{"formula": "triclinic CrHgF8", "sg": "P-1", "xc": "r²SCAN+rVV10", "total spin moment [μB per formula unit]": 0.00}